Computed values

tetragonal HfIrPdGa (I-4m2)
functional: DFT-r2SCAN
ρλ along the worst axis: 80.7 ×10⁻¹⁶ Ω m²